Computed values

Within r2SCAN+rVV10, CuPaRbTe4 (P21/m) is found to have a unit cell volume (Z = 2) of 441.6 Å³ and a volume per atom of 31.54 Å³.
Sc4FeGa3 (P4/mmm) was studied in DFT-r2SCAN, where its unit cell volume equals 145.0 Å³ and its number of atoms in the cell equals 8.
AlGa2LaPt (Imm2) was studied in DFT-PBEsol, where its unit cell volume (Z = 2) equals 196.3 Å³.
AsAuSe2Y4 (P2/m) was studied in DFT-r2SCAN, where its unit cell volume (8 atoms) equals 197.9 Å³ and its volume per atom equals 24.74 Å³.
Within WC, cubic BTO is found to have a unit cell volume of 63.11 Å³ and a number of formula units Z of 1.
CN4Ti2V3 (P-6m2) was studied in DFT-r2SCAN, where its unit cell volume (Z = 1) equals 91.46 Å³.
S2Se2TeZn5 (R3m) was studied in DFT-PBE, where its unit cell volume (hexagonal axes, 30 atoms) equals 697.6 Å³.
As2Ba3In2P2 (C2) was studied in DFT-PBEsol, where its unit cell volume equals 1092 Å³ and its number of formula units Z equals 4.
CoPtSi2 (P21) was studied in DFT-PBEsol, where its unit cell volume equals 99.47 Å³, its number of formula units Z equals 2 and its volume per atom equals 12.43 Å³.
Within MACE-MPA-0 (machine-learned potential), GeMnZn (I4/mmm) is found to have a unit cell volume of 177.6 Å³ and a number of formula units Z of 4.
Within r2SCAN+U, MnAsO4 (P21/c) is found to have a unit cell volume of 289.0 Å³ and a number of atoms in the cell of 24.
Within r2SCAN+rVV10, Hf4S4Se6W (P3m1) is found to have a unit cell volume (15 atoms) of 346.0 Å³.
AlMo5 (C2/m) was studied in DFT-HSE06, where its unit cell volume equals 183.3 Å³, its number of atoms in the cell equals 12 and its volume per atom equals 15.28 Å³.
AlInSe4Si (I-4) was studied in DFT-r2SCAN, where its unit cell volume equals 403.1 Å³ and its number of atoms in the cell equals 14.
WZ aluminum arsenide was studied in PET-MAD-S 1.6 (machine-learned potential), where its unit cell volume (4 atoms) equals 91.80 Å³.
Within RPBE, CuAu-ordered Ga2AsSb (P-4m2) is found to have a unit cell volume (4 atoms) of 112.9 Å³.
Within DFT-HSE06, Eu3ScPt4 (P4/mmm) is found to have a unit cell volume of 176.7 Å³, a number of atoms in the cell of 8 and a volume per atom of 22.09 Å³.
Within DFT-PBEsol, HfTaPdSb3 (I212121) is found to have a unit cell volume (Z = 4) of 496.1 Å³.
AgBi3PbTe3 (Pm-3m) was studied in r2SCAN+rVV10, where its unit cell volume (Z = 1) equals 250.3 Å³.
La2PdTe (R-3m) was studied in PET-OMat-S (machine-learned potential), where its unit cell volume (hexagonal axes) equals 378.5 Å³, its number of atoms in the cell equals 12 and its volume per atom equals 31.54 Å³.
Hg4MgS6Zn (Cm) was studied in PET-OMat-S+D3(BJ) (machine-learned potential), where its unit cell volume (24 atoms) equals 577.2 Å³.
Within DFT-r2SCAN, BiCsSe2 (R-3m) is found to have a unit cell volume (hexagonal axes) of 411.5 Å³, a number of formula units Z of 3 and a volume per atom of 34.29 Å³.
chalcopyrite magnesium germanium arsenide was studied in DFT-PBEsol, where its unit cell volume equals 394.9 Å³ and its number of formula units Z equals 4.
Within DFT-PBEsol, Ga2InSe2 (R3m) is found to have a unit cell volume (hexagonal axes) of 333.0 Å³ and a number of atoms in the cell of 15.
Within OFR2, Heusler AlCo2Ta is found to have a unit cell volume of 204.5 Å³ and a number of formula units Z of 4.
Cu2HfP2 (P-3m1) was studied in HSE12s, where its unit cell volume equals 77.74 Å³ and its number of formula units Z equals 1.
Within HSE12s, AsB4N2P (Pm) is found to have a unit cell volume (Z = 1) of 71.14 Å³.
Within DFT-PBE, Cu3O7VW (R3m) is found to have a unit cell volume (hexagonal axes, 36 atoms) of 2094 Å³ and a volume per atom of 58.18 Å³.
Within DFT-r2SCAN, NiO3Ti (R3c) (remark: not the ground state) is found to have a unit cell volume (hexagonal axes, 30 atoms) of 300.4 Å³ and a volume per atom of 10.01 Å³.
Within DFT-PBEsol, Au2Ge2Th (P4/nmm) is found to have a unit cell volume of 201.2 Å³, a number of atoms in the cell of 10 and a volume per atom of 20.12 Å³.
Cu3Sn (P63/mmc) was studied in MACE-MPA-0 (machine-learned potential), where its unit cell volume (Z = 2) equals 116.0 Å³ and its volume per atom equals 14.50 Å³.
CuIn5Se8 (F-43m) was studied in PET-OMAD-S (machine-learned potential), where its unit cell volume (56 atoms) equals 1402 Å³.